Computed values

1. tetragonal Ti2CrGa intermetallic in P4/mmm: r2SCAN lightness (L*) 78, colour parameter a* 0.00, CIELAB yellow-blue coordinate b* -4, CIELAB chroma C* 4
2. YHf2Zn6 in P6/mmm: r2SCAN lightness (L*) 75, colour parameter a* 2, CIELAB yellow-blue coordinate b* 8, CIELAB chroma C* 8
3. hexagonal calcium nickel germanide Ca2Ni3Ge in P6_3/mmc: r2SCAN lightness (L*) 77, colour parameter a* 6, CIELAB yellow-blue coordinate b* 3, CIELAB chroma C* 6
4. cubic MnRh2Zn intermetallic in Fm-3m: r2SCAN lightness (L*) 79, colour parameter a* 2, CIELAB yellow-blue coordinate b* 2, CIELAB chroma C* 2
5. cubic titanium silicide Ti3Si in Pm-3m: r2SCAN lightness (L*) 79, colour parameter a* -5, CIELAB yellow-blue coordinate b* 1, CIELAB chroma C* 5
6. monoclinic TiTa4Mo intermetallic in C2/m: r2SCAN lightness (L*) 75, colour parameter a* 4, CIELAB yellow-blue coordinate b* 0.00, CIELAB chroma C* 4
7. tetragonal SnSb (tin antimonide) in I4mm: r2SCAN+rVV10 lightness (L*) 87, colour parameter a* 0.00, CIELAB yellow-blue coordinate b* -2, CIELAB chroma C* 2
8. tetragonal rubidium silver fluoride Rb3Ag2F6 in I4/mmm: r2SCAN lightness (L*) 20, colour parameter a* 10, CIELAB yellow-blue coordinate b* 5, CIELAB chroma C* 11
9. Y2Ga6Al in P-3m1: r2SCAN lightness (L*) 84, colour parameter a* -2, CIELAB yellow-blue coordinate b* 1, CIELAB chroma C* 2
10. cubic BaMg3Cu intermetallic in Pm-3m: r2SCAN lightness (L*) 79, colour parameter a* 3, CIELAB yellow-blue coordinate b* -2, CIELAB chroma C* 4
11. orthorhombic ZnIn2GaSn2 intermetallic in Ibam: r2SCAN lightness (L*) 92, colour parameter a* 0.00, CIELAB yellow-blue coordinate b* 0.00, CIELAB chroma C* 0.00
12. UNiSb2 in P4/nmm: r2SCAN lightness (L*) 74, colour parameter a* 6, CIELAB yellow-blue coordinate b* 0.00, CIELAB chroma C* 6
13. Sr3In7Ga2 in Cmmm: r2SCAN lightness (L*) 83, colour parameter a* -1, CIELAB yellow-blue coordinate b* 2, CIELAB chroma C* 2
14. tetragonal Hf4ZrCu intermetallic in P4/mmm: r2SCAN lightness (L*) 79, colour parameter a* 4, CIELAB yellow-blue coordinate b* 4, CIELAB chroma C* 5
15. hexagonal HfCo5 intermetallic in P6/mmm: r2SCAN lightness (L*) 81, colour parameter a* 1, CIELAB yellow-blue coordinate b* -1, CIELAB chroma C* 1
16. BaAg4In in F-43m: r2SCAN lightness (L*) 87, colour parameter a* -5, CIELAB yellow-blue coordinate b* 6, CIELAB chroma C* 8
17. monoclinic Ba2CuAu6Bi intermetallic in C2/m: r2SCAN lightness (L*) 80, colour parameter a* 0.00, CIELAB yellow-blue coordinate b* 6, CIELAB chroma C* 6
18. La3Ir4P4 in Immm: r2SCAN lightness (L*) 73, colour parameter a* -3, CIELAB yellow-blue coordinate b* 2, CIELAB chroma C* 3
19. tetragonal MgPd2Ga4 intermetallic in P4_2/mnm: r2SCAN lightness (L*) 86, colour parameter a* 0.00, CIELAB yellow-blue coordinate b* 1, CIELAB chroma C* 1
20. tetragonal As1 Se1 Y2 in I4_1/amd: r2SCAN lightness (L*) 50, colour parameter a* -10, CIELAB yellow-blue coordinate b* -12, CIELAB chroma C* 16
21. tetragonal Ti2V2Pd intermetallic in I4/mmm: r2SCAN lightness (L*) 82, colour parameter a* 0.00, CIELAB yellow-blue coordinate b* 11, CIELAB chroma C* 11
22. cubic nickel zinc phosphide NiZnP in F-43m: r2SCAN lightness (L*) 65, colour parameter a* -4, CIELAB yellow-blue coordinate b* -4, CIELAB chroma C* 5
23. monoclinic LaAgGa intermetallic in C2/m: r2SCAN lightness (L*) 79, colour parameter a* -1, CIELAB yellow-blue coordinate b* 6, CIELAB chroma C* 6
24. cubic ScCoNiZn intermetallic in F-43m: r2SCAN lightness (L*) 81, colour parameter a* -1, CIELAB yellow-blue coordinate b* 6, CIELAB chroma C* 6
25. monoclinic AgGaAl4 intermetallic in P2_1/m: r2SCAN lightness (L*) 93, colour parameter a* 1, CIELAB yellow-blue coordinate b* 0.00, CIELAB chroma C* 1
26. tetragonal RuRhPt intermetallic in I4mm: r2SCAN lightness (L*) 90, colour parameter a* 0.00, CIELAB yellow-blue coordinate b* 2, CIELAB chroma C* 2
27. tetragonal strontium lanthanum selenide Sr4LaSe5 in I4/mmm: r2SCAN+rVV10 lightness (L*) 41, colour parameter a* -3, CIELAB yellow-blue coordinate b* -9, CIELAB chroma C* 9
28. tetragonal LaMgIn3 intermetallic in I-4m2: r2SCAN lightness (L*) 81, colour parameter a* -1, CIELAB yellow-blue coordinate b* 0.00, CIELAB chroma C* 1
29. ScCo2Ga3 in P6/mmm: r2SCAN lightness (L*) 73, colour parameter a* 7, CIELAB yellow-blue coordinate b* 3, CIELAB chroma C* 8
30. RaAgO2 in P4/mmm: r2SCAN lightness (L*) 55, colour parameter a* 21, CIELAB yellow-blue coordinate b* 22, CIELAB chroma C* 30
31. hexagonal scandium rhodium germanide ScRhGe in P-62m: r2SCAN lightness (L*) 72, colour parameter a* 3, CIELAB yellow-blue coordinate b* -4, CIELAB chroma C* 5
32. FePd5Cu4 in P4/mmm: r2SCAN lightness (L*) 83, colour parameter a* 1, CIELAB yellow-blue coordinate b* 4, CIELAB chroma C* 4